Y₃AlSb₄ (R3m) was studied in DFT-r2SCAN, where its conventional cell volume (hexagonal axes, 24 atoms) equals 923.4 Å³.

ScZr₄In₅ (P4/mmm) was studied in PET-OMat-S (machine-learned potential), where its volume of the conventional unit cell equals 222.8 Å³ and its number of atoms in the cell equals 10.

VSiC2 (P3m1) was studied in DFT-r2SCAN, where its unit cell volume (Z = 2) equals 86.83 Å³ and its volume per atom equals 10.85 Å³.

Within DFT-r2SCAN, Ag3Pt5 (Amm2) is found to have a unit cell volume of 255.3 Å³ and a number of atoms in the cell of 16.

RbK2P (Fm-3m) was studied in DFT-r2SCAN, where its cell volume V equals 509.4 Å³, its number of formula units Z equals 4 and its volume per atom equals 31.84 Å³.

PbAs₂O₆ (P3̄1m) was studied in PET-OMat-S (machine-learned potential), where its unit cell volume equals 119.3 Å³ and its number of atoms in the cell equals 9.

KRbCdFCl₃ (Imm2) was studied in DFT-PBEsol, where its conventional cell volume (Z = 2) equals 367.5 Å³.

Within DFT-r2SCAN, VNi2Be (Fm-3m) is found to have a volume of the conventional unit cell of 169.0 Å³ and a number of formula units Z of 4.

Within rVV10, PdPt2Te3Se3 (R3) is found to have a conventional cell volume (hexagonal axes) of 641.7 Å³, a number of atoms in the cell of 27 and a volume per atom of 23.77 Å³.

MoSi2-type Ti₂Pd was studied in EAM (force field), where its volume of the conventional unit cell equals 103.0 Å³, its number of formula units Z equals 2 and its volume per atom equals 17.16 Å³.

Within vdW-DF3-opt1, ZnCuO₂ (P4/mmm) is found to have a conventional cell volume of 37.91 Å³ and a number of formula units Z of 1.

CsBa₂BiCl₂ (P3̄m1) was studied in HSEsol, where its unit cell volume equals 241.9 Å³, its number of atoms in the cell equals 6 and its volume per atom equals 40.31 Å³.

Within vdW-DF-C09, Mg₂Cd₂SSe₂Te (Amm2) is found to have a cell volume V of 451.5 Å³ and a number of formula units Z of 2.

LaOI (lanthanum oxyiodide) (P4/nmm) was studied in r2SCAN+D3(BJ), where its volume of the unit cell equals 158.4 Å³, its number of formula units Z equals 2 and its volume per atom equals 26.40 Å³.

Cu₂CdSnTe₄ (Pmm2) was studied in DFT-PBEsol, where its conventional cell volume (Z = 1) equals 235.4 Å³.

Within DFT-PBEsol, ZnSn₃ (I4/mmm) is found to have a unit-cell volume of 190.7 Å³, a number of formula units Z of 2 and a volume per atom of 23.84 Å³.

Within DFT-r2SCAN, KZnInF₆ (P3̄1c) is found to have a conventional cell volume of 295.2 Å³ and a number of atoms in the cell of 18.

InAsSe (Pnma) was studied in rev-vdW-DF2, where its cell volume V equals 323.5 Å³ and its number of atoms in the cell equals 12.

Sr₂GeS₄ (P2₁/m) was studied in AM05, where its cell volume (Z = 2) equals 352.6 Å³.

Within r2SCAN+rVV10, Bi₂TeS₂ (R3m) is found to have a conventional cell volume (hexagonal axes, 15 atoms) of 432.0 Å³.

Within DFT-r2SCAN, RbKTe (P4/nmm) is found to have a unit cell volume (Z = 2) of 267.8 Å³ and a volume per atom of 44.63 Å³.

Cs₂KCu₃AsP (R3m) was studied in DFT-HSE06, where its volume of the conventional unit cell (hexagonal axes) equals 704.1 Å³ and its number of atoms in the cell equals 24.

Within DFT-PBE, In2TeS (P2/m) is found to have a volume of the unit cell of 240.2 Å³ and a number of formula units Z of 2.

Within DFT-PBE, BaSnHf₂O₆ (I4̄2m) is found to have a unit cell volume (20 atoms) of 287.2 Å³ and a volume per atom of 14.36 Å³.